Calculated properties

With DFT (r2SCAN), we obtain for Ag$_2$O$_3$ (silver(III) oxide) (space group #43) (remark: signs depend on the cell's orientation) an ionic contribution to the clamped EO tensor element r$_{33}$ of 1.29 pm/V, an ionic contribution to the clamped EO tensor element r$_{51}$ of 0.79 pm/V, an ionic contribution to the clamped EO tensor element r$_{42}$ of 0.18 pm/V, an ionic contribution to the clamped EO tensor element r$_{23}$ of 0.35 pm/V and an ionic contribution to the clamped EO tensor element r$_{13}$ of 0.55 pm/V. With DFT (r2SCAN), we obtain for RbGeB3O7 (space group Pna21) (remark: signs depend on the cell's orientation) an ionic contribution to the clamped EO tensor element r$_{33}$ of 0.75 pm/V, an ionic contribution to the clamped EO tensor element r$_{23}$ of -0.62 pm/V, an ionic contribution to the clamped EO tensor element r$_{51}$ of -0.56 pm/V, an ionic contribution to the clamped EO tensor element r$_{42}$ of -0.23 pm/V and an ionic contribution to the clamped EO tensor element r$_{13}$ of -0.32 pm/V. Calculations on Bi$_3$InS$_6$ (space group #160) with r2SCAN and r2SCAN+rVV10 (remark: signs depend on the cell's orientation) yield an ionic contribution to the clamped EO tensor element r$_{33}$ of -1.25 pm/V, an ionic contribution to the clamped EO tensor element r$_{51}$ of 1.20 pm/V, an ionic contribution to the clamped EO tensor element r$_{22}$ of -1.04 pm/V and an ionic contribution to the clamped EO tensor element r$_{13}$ of 0.20 pm/V. Calculations on BiGaO3 (space group R3c) with DFT (r2SCAN) (remark: signs depend on the cell's orientation) yield an ionic contribution to the clamped EO tensor element r$_{51}$ of 8.61 pm/V, an ionic contribution to the clamped EO tensor element r$_{33}$ of 8.77 pm/V, an ionic contribution to the clamped EO tensor element r$_{13}$ of 8.09 pm/V and an ionic contribution to the clamped EO tensor element r$_{22}$ of 2.94 pm/V. Calculations on Ba2Ti6O11N2 (space group Cm) with DFT (r2SCAN) (remark: signs depend on the cell's orientation) yield an ionic contribution to the clamped EO tensor element r$_{13}$ of 5.43 pm/V, an ionic contribution to the clamped EO tensor element r$_{33}$ of 4.23 pm/V, an ionic contribution to the clamped EO tensor element r$_{62}$ of -2.67 pm/V, an ionic contribution to the clamped EO tensor element r$_{51}$ of 2.00 pm/V, an ionic contribution to the clamped EO tensor element r$_{53}$ of -1.53 pm/V and an ionic contribution to the clamped EO tensor element r$_{11}$ of 1.23 pm/V. Calculations on SiO$_2$ (silica) (space group #20) with DFT (r2SCAN) (remark: signs depend on the cell's orientation) yield an ionic contribution to the clamped EO tensor element r$_{41}$ of 0.06 pm/V, an ionic contribution to the clamped EO tensor element r$_{63}$ of 0.03 pm/V and an ionic contribution to the clamped EO tensor element r$_{52}$ of 0.01 pm/V. Calculations on tetragonal inverse spinel magnesium orthostannate with DFT (r2SCAN) (remark: signs depend on the cell's orientation) yield an ionic contribution to the clamped EO tensor element r$_{41}$ of 0.04 pm/V. Calculations on Al$_{17}$N$_3$O$_{21}$ (space group #1) with DFT (r2SCAN) (remark: signs depend on the cell's orientation) yield an ionic contribution to the clamped EO tensor element r$_{31}$ of -0.05 pm/V, an ionic contribution to the clamped EO tensor element r$_{53}$ of -0.04 pm/V, an ionic contribution to the clamped EO tensor element r$_{22}$ of -0.01 pm/V, an ionic contribution to the clamped EO tensor element r$_{62}$ of 0.02 pm/V, an ionic contribution to the clamped EO tensor element r$_{43}$ of 0.02 pm/V and an ionic contribution to the clamped EO tensor element r$_{11}$ of -0.01 pm/V.